DFT results

At the BEEF-vdW level, a rhombohedral Ni2AuSn4(11-20) slab (space group R-3m) (film thickness 8.4 Å) (remark: doubtful: it includes the strain energy of another functional's geometry) shows a specific surface energy of 0.74 J m⁻².
According to HSE06, monoclinic AlTaS4 (space group P2/m) has a calculated direct band gap of 0.57 eV, a calculated E_gap with SO coupling of 0.54 eV and a calculated minimum direct band gap with spin-orbit coupling of 0.54 eV.
According to r2SCAN, orthorhombic CaLaSn4 (space group Cmcm) has a density of states at the Fermi level of 0.51 per eV per atom.
According to r2SCAN+rVV10, La4GaTeS2 (space group P2/m) has a main component Vzz of the EFG tensor at Ga of 7.12 ×10²¹ V/m², an asymmetry parameter η of the Ga EFG tensor of 0.18, a magnitude of CQ(Ga) of 29.5 MHz, a highest Ga NQR frequency of 14.8 MHz, a main component Vzz of the EFG tensor at Te of 4.14 ×10²¹ V/m² and an asymmetry parameter η of the Te EFG tensor of 0.65.